Simulation summary

Crystal, Space group, Method, Remark, Result, experiment
Sr2NiO4, Fd-3m, DFT (r2SCAN), -, density 4.64 g/cm³; energy above competing phases 452 meV/atom; cohesive energy 4.59 eV/atom; states at Fermi level 0.46 per eV per atom, -
MoFeSi, F-43m, r2SCAN+rVV10, -, density 7.22 g/cm³; energy above competing phases 129 meV/atom; cohesive energy 5.47 eV/atom, -
Fe64Co18Ta8B10 metallic glass, -, DFT (r2SCAN), a learned potential made the glass, density 8.86 g/cm³, -
ordered ZnTe0.5Se0.5, I-42d, r2SCAN+rVV10, -, density 5.57 g/cm³; energy above competing phases 14 meV/atom; cohesive energy 2.81 eV/atom, -
amorphous Ta92Nb8 oxide, -, r2SCAN+rVV10, a learned potential made the glass, density 7.076 g/cm³; Young's modulus 85.849 GPa; mean coordination of the cations 5.643; mean bond length 1.957 Å; formation energy -3.006 eV/atom, -
HfSiF8, P-4, r2SCAN+rVV10, -, density 3.99 g/cm³; energy above competing phases 62 meV/atom; cohesive energy 5.56 eV/atom, -
NaBaAlH6, Pnma, DFT (r2SCAN), -, density 2.85 g/cm³; energy above competing phases -2 meV/atom; cohesive energy 2.71 eV/atom, -
Fe83Co5B12 metallic glass, -, DFT (r2SCAN), a learned potential made the glass, density 7.50 g/cm³, -
Ba(VO)2(PO4)2·4H2O, P-1, r2SCAN+U, -, density 3.39 g/cm³; energy above competing phases 5 meV/atom, -
LuOsPd, P1, DFT (r2SCAN), -, density 14.75 g/cm³; energy above competing phases 65 meV/atom; cohesive energy 6.13 eV/atom; states at Fermi level 0.61 per eV per atom, -
LaAs3S6, P21/m, r2SCAN+rVV10, -, density 3.96 g/cm³, -
Ti6PtZn, Pm-3, DFT (r2SCAN), -, density 7.11 g/cm³; energy above competing phases 14 meV/atom; cohesive energy 4.81 eV/atom; states at Fermi level 1.04 per eV per atom, -
LuGa3, Pm-3m, DFT (r2SCAN), -, density 8.84 g/cm³; energy above competing phases -25 meV/atom; cohesive energy 3.71 eV/atom; states at Fermi level 0.41 per eV per atom, -
Ti6TaPd9, Pmma, DFT (r2SCAN), -, density 9.52 g/cm³; energy above competing phases 32 meV/atom; cohesive energy 5.11 eV/atom; states at Fermi level 0.72 per eV per atom, -
Cs2Ag2HfS4, P42/mcm, r2SCAN+rVV10, -, density 5.13 g/cm³; energy above competing phases -3 meV/atom; cohesive energy 4.22 eV/atom, -
a-As13Te87, -, r2SCAN+rVV10, a learned potential made the glass, density 5.67 g/cm³, -
Zr26SnO54, R-3m, DFT (r2SCAN), -, density 6.22 g/cm³; energy above competing phases 66 meV/atom; cohesive energy 7.35 eV/atom, -
PtP2, R-3m, HSE06+D3, -, density 8.59 g/cm³; energy above competing phases 338 meV/atom, PtP2 (Pa-3): density = 9.01 g/cm³
InGeSi, P-3, DFT (r2SCAN), -, density 5.06 g/cm³; cohesive energy 3.61 eV/atom; states at Fermi level 0.27 per eV per atom, -
BaTiSe3 (barium titanium selenide), C2221, r2SCAN+rVV10, elastically unstable, density 5.43 g/cm³, -
amorphous Sn69In23Al8 oxide, -, r2SCAN+rVV10, a learned potential made the glass, density 6.486 g/cm³; Young's modulus 123.433 GPa; mean coordination of the cations 5.721; mean bond length 2.070 Å; formation energy -1.856 eV/atom, -
Sb2Al2NAs3, P-4m2, DFT (r2SCAN), -, density 4.702 g/cm³; mean distance to the nearest neighbour 2.393 Å; lattice constant a 4.127 Å; lattice constant c 11.12 Å; mean distance from the Sb site to its 2 nearest neighbours 2.255 Å, -
Cu16Hg7OsSi8Te24S8, Cm, r2SCAN+rVV10, -, density 6.40 g/cm³; energy above competing phases 96 meV/atom; cohesive energy 3.33 eV/atom, -
Hg2Sb3Cl, C2/c, vdW-DF3-opt2, -, density 7.17 g/cm³, -
K2Ti3Te4, C2/m, r2SCAN+rVV10, -, density 4.35 g/cm³; energy above competing phases 196 meV/atom; cohesive energy 3.74 eV/atom; states at Fermi level 0.52 per eV per atom, -
a-Mo50Si50 (at.%), -, DFT (r2SCAN), a learned potential made the glass, density 7.10 g/cm³, -
ordered Al1.25Ga0.75O3, P1, DFT (r2SCAN), -, density 5.125 g/cm³; mean distance to the nearest neighbour 1.879 Å; lattice constant a 4.866 Å; lattice constant b 4.997 Å; lattice constant c 7.144 Å; mean distance from Ga to its 6 nearest neighbours 2.009 Å, -
a-(ZnO)0.683(Al2O3)0.161(In2O3)0.081(SiO2)0.075, -, r2SCAN+rVV10, a learned potential made the glass, density 4.83 g/cm³, -
Ca2(O2)Cl2, C2/m, r2SCAN+rVV10, -, density 2.64 g/cm³; energy above competing phases 41 meV/atom; cohesive energy 4.62 eV/atom, -
Ba2YBiO6, R-3, DFT (r2SCAN), -, density 7.00 g/cm³; energy above competing phases -92 meV/atom; cohesive energy 5.43 eV/atom, -
a-(In2O3)0.429(SnO2)0.571, -, r2SCAN+rVV10, a learned potential made the glass, density 6.80 g/cm³, -
Ca5Hf3Ge6SiTeO28, Pm, DFT (r2SCAN), -, density 6.24 g/cm³; energy above competing phases 39 meV/atom; cohesive energy 5.79 eV/atom, -